According to DFT (r2SCAN), Zr3NiRh2Zn3 in P-62m, No. 189 has a ρλ figure of merit along the worst transport axis of 20.6 ×10⁻¹⁶ Ω m².

At the r2SCAN+rVV10 level, the Cu3Au(111)/baddeleyite-type ZrO2(001) interface shows a film–substrate separation of 1.94 Å.